Computed values

dimagnesium tricarbide (Mg2C3) in Pnnm, no. 58, -1% biaxial strain in the (001) plane by rSCAN -> electron effective mass 0.47 m_0
Cr1 Nb1 O6 Ti1 in P3, no. 143 by r2SCAN -> largest site-resolved magnetic moment 2.33 Bohr magnetons, μ_0M 0.00 T, energy by which FM order is favored over the best competing order -3 meV per magnetic atom
Ba2 Bi1 Mn1 Se5 in Cmc21, no. 36 by r2SCAN+rVV10 -> magnitude of the Mn spin magnetic moment with spin-orbit coupling 3.84 Bohr magnetons, net spin moment with SOC 4.01 μB per formula unit
Au1 Nb2 Pt9 in P4/mmm, no. 123 by TM -> DOS near E_F (about ±0.4 eV) 0.500 states/eV per atom
NbV6Mo3 in P21/m by r2SCAN -> local magnetic moment on Nb -0.07 Bohr magnetons
YCo2NiB in P4/mmm by r2SCAN -> real part of the dielectric constant at a wavelength of 633 nm -1.1, ε″(633 nm) 16
monoclinic hafnium(IV) oxide in P21/c, no. 14, vacancy–tungsten complex (V_Hf–W_Hf) by HSE06 (remark: W_Hf–v_Hf(-4) may not be converged; W_Hf–v_Hf can rearrange into a lower defect; shallow levels aren't counted) -> lowest stable charge state q_min -4 e
Al7 Mg1(110) slab in Fm-3m, no. 225, terminated by a half-occupied layer of Al, with MgAl3 beneath by r2SCAN -> γ_surf 1.01 J/m^2
Co1 Fe1 Pd2 in P4/mmm, no. 123 by r2SCAN -> local magnetic moment on Fe 3.37 Bohr magnetons, local magnetic moment on Co 2.12 Bohr magnetons, local magnetic moment on Pd 0.38 Bohr magnetons
amorphous Si4O5N2, Te on Si's site by HSE06 (remark: this method failed its lab check in oxides; a learned potential made the glass; HSE06 spreads holes too much in silica; the carrier often lies away from the defect) -> CTL standard deviation across sites, (+1/0), relative to E_VBM 0.08 eV
PtPd2Cu in P4/mmm by EAM (force field) -> minimum optical phonon frequency ω_min at the Γ point (imaginary modes negative) 124.1 cm⁻¹
indium orthovanadate-III, -1.6% uniaxial strain along [100] by DD-r2SCANH -> computed energy band gap 5.93 eV